Computed values

V2W6CN7 in P3m1 was studied in DFT-HSE06, where its formation energy equals -0.4 eV atom⁻¹.
Within MACE-MPA-0 (machine-learned potential), rhombohedral C4SO7 in R3 is found to have a volume per atom of 12 Å3/atom.
trigonal ordered Sn0.125Ge0.125Si0.75 in P3m1 was studied in MS1, where its theoretical bandgap energy equals 0.3 eV.
Within DFT-r2SCAN, SrCaCdTeO6 in Cm is found to have a frequency of the lowest Γ-point optical mode (negative values denote imaginary frequencies) of 42.16 cm^-1, an average high-frequency dielectric constant of 3.826 and a zero-frequency electronic refractive index (directional average) of 1.956.
Within DFT-r2SCAN, monoclinic ZrScCa2As4 in P2/m is found to have an elastic constant C44 of 53.8 GPa, an elastic constant C55 of 52.7 GPa, an elastic constant C66 of 40.7 GPa, an elastic constant C15 of -20.5 GPa, an elastic constant C25 of 20.9 GPa and an elastic constant C35 of -0.5 GPa.
Ag7In in Fm-3m was studied in DFT-r2SCAN, where its shear modulus G equals 29.9 GPa, its Young's modulus of elasticity equals 81.5 GPa, its Poisson's ratio equals 0.36, its mass per unit volume equals 10.2 g/cc, its bulk modulus equals 99.9 GPa and its universal elastic anisotropy index equals 1.4.
Zr2ZnGa9 in P4/mmm was studied in DFT-r2SCAN, where its plasma energy ħω_p equals 5.89 eV, its rms electron group velocity at EF equals 6.83 ×10⁵ m/s, its resistivity–mean free path product (ρλ) equals 10.9 ×10⁻¹⁶ Ω m², its lowest plasma frequency ωp equals 5.32 eV, its maximum Drude plasma frequency equals 6.15 eV and its ρλ product along the best axis equals 10.0 ×10⁻¹⁶ Ω m².
rhombohedral In3ScO3 in R-3 was studied in DFT-r2SCAN, where its total magnetic moment per atom equals 0.0 μ_B/atom.
Within DFT-r2SCAN, monoclinic RuPtCu2O5 in P2/m is found to have a maximum local moment m_max of 0.86 Bohr magnetons, a net magnetization of 0.06 T and a magnitude of the spin polarisation P at the Fermi energy of 29 %.
Ti substituting for Mn in L12 MnPt3 in Pm-3m (1 in 8) was studied in DFT-HSE06, where its spin polarization P close to the Fermi level equals 10.58 %, its net magnetic moment of the simulation cell (spin only) equals 35.67 Bohr magnetons and its largest local magnetic moment (spin contribution) equals 4.331 Bohr magnetons.
Within DFT-r2SCAN, monoclinic K3SbO4 in P2/c is found to have a total magnetic moment per atom of 0.0 μ_B/atom.
monoclinic ordered Ge0.25Si0.75O2 in C2 was studied in DFT-r2SCAN, where its mass per unit volume equals 2.75 g/cc, its ΔE vs. competing phases equals 29 meV atom⁻¹ and its crystal binding energy relative to isolated atoms equals 6.08 eV atom⁻¹.
Within DFT-r2SCAN, ThRu2Si2 in I4/mmm is found to have a worst-axis resistivity scaling figure of merit ρ0 × λ of 20.2 ×10⁻¹⁶ Ω m².
Within DFT-r2SCAN, ScRhB in Cmcm is found to have a formation energy of -0.7 eV atom⁻¹.
Within DFT-HSE06, CuAl5Te8 in P-42m is found to have a theoretical bandgap energy of 1.6 eV.
Within DFT-HSE06, cubic VMnK2F6 in Fm-3m is found to have a theoretical smallest direct gap of 3.49 eV.
tetragonal Bi2Ca2RbCs in P4mm was studied in PET-MAD-S 1.6 (machine-learned potential), where its frequency of the lowest Γ-point optical mode (negative values denote imaginary frequencies) equals 45.83 cm^-1, its lattice thermal conductivity (κxx + κyy + κzz)/3 at 300 K equals 1.679 W/m-K, its κL perpendicular to c at 300 K equals 2.068 W/m-K, its lattice thermal conductivity κL along c at 300 K equals 0.901 W/m-K and its average κL at 300 K (isotopically pure) equals 1.700 W/m-K.
rhombohedral COTe in R3m was studied in PBEsol+D3, where its directionally averaged hole effective mass (harmonic mean) equals 1.335 m_0.
Within MACE-MPA-0 (machine-learned potential), YCoAl5 in P4/mmm (+1% uniaxial strain along [100]) (remark: without LO-TO splitting) is found to have a highest phonon wavenumber at q = 0 (without LO–TO splitting) of 369 cm^-1.
rhombohedral SrMn2P2O8 in R-3 was studied in r2SCAN + SOC, where its MAE/V equals 0.18 MJ/m³ and its magnetocrystalline anisotropy (MCA) equals 0.087 meV per magnetic atom.
Holes in KZn2(BO3)Br2 in R32 was studied in r2SCAN + SOC, where its Seebeck coefficient α for a doping density of 1e+18/cm³ at 300 K equals 676 uV/K, its Seebeck coefficient α for a doping density of 1e+19/cm³ at 300 K equals 478 uV/K, its Seebeck coefficient α for a doping density of 1e+20/cm³ at 300 K equals 280 uV/K and its Seebeck coefficient α for a doping density of 1e+21/cm³ at 300 K equals 94 uV/K.
ScZrRhCu in F-43m was studied in PET-OMAD-S (machine-learned potential) (remark: without LO-TO splitting), where its highest phonon wavenumber at q = 0 (without LO–TO splitting) equals 232 cm^-1.
trigonal InMg2Ca6 in P-3m1 was studied in DFT-r2SCAN (remark: metallic, and in good metals electrons carry most of the heat), where its amorphous limit of the lattice thermal conductivity equals 0.46 W/m-K.
Within DFT-r2SCAN, Ti2Cr2AlC3 in P63/mmc is found to have a Fermi-level DOS projected onto Ti 3d orbitals (per eV per Ti atom) of 0.17, a Fermi-level DOS projected onto Cr 3d orbitals (per eV per Cr atom) of 0.44, a Fermi-level DOS projected onto Al 3p orbitals (per eV per Al atom) of 0.12 and a Fermi-level DOS projected onto C 2p orbitals (per eV per C atom) of 0.073.